InNb₃ [P4/mmm, #123]
functional: r2SCAN+SOC
cell volume: 75.40 Å³
number of formula units Z: 1
volume per atom: 18.85 Å³

RuTi₆TeSe [P6̄, #174]
functional: r²SCAN
conventional cell volume: 152.3 Å³
number of atoms in the cell: 9

AlNiPtTi [F4̄3m, #216]
functional: PET-OMat-S (machine-learned potential)
volume of the conventional unit cell: 226.6 Å³
number of atoms in the cell: 16

Zr3Ru4Si4 [Immm]
functional: GGA-PBE
unit cell volume (22 atoms): 348.5 Å³

WTaSe₈ [P422, #89]
functional: DFT-LDA
cell volume V: 213.3 Å³
number of formula units Z: 1

Sn3Si2 [R3m]
functional: optB88-vdW
cell volume V (hexagonal axes): 890.0 Å³
number of atoms in the cell: 30
volume per atom: 29.67 Å³

AlZr₆C [R3̄, #148]
functional: HSE
volume of the conventional unit cell (hexagonal axes, Z = 3): 490.6 Å³

ordered TaW₀.₅Mo₁.₅ [Amm2, #38]
functional: GGA-PBE
volume of the unit cell (12 atoms): 198.7 Å³

Sr2Pd3ZnGa4 [P-4m2]
functional: GGA-PBEsol
volume of the unit cell (Z = 1): 195.7 Å³

orthorhombic SiS₂
functional: PBE+D3(BJ)
unit cell volume: 285.8 Å³
number of atoms in the cell: 12

Si₂CGe [Pmn2₁, #31]
functional: PET-MAD-S 1.6 (machine-learned potential)
volume of the unit cell: 117.9 Å³
number of atoms in the cell: 8

PbRu₄Si₃ [R3, #146]
functional: MACE-MPA-0 (machine-learned potential)
unit-cell volume (hexagonal axes, 24 atoms): 360.0 Å³
volume per atom: 15.00 Å³

MnCa₂BaAs₃ [Pnma, #62]
functional: GGA-PBE
unit cell volume (28 atoms): 781.5 Å³

ordered Ga₀.₇₅Al₀.₂₅ [Pm3̄m, #221]
functional: r²SCAN
conventional cell volume (4 atoms): 68.60 Å³
volume per atom: 17.15 Å³

BeLiP [P6₃/mmc, #194]
functional: r²SCAN
cell volume: 84.23 Å³
number of formula units Z: 2

CoRbBr₃ [P6₃/mmc, #194]
functional: r²SCAN
unit cell volume (10 atoms): 298.4 Å³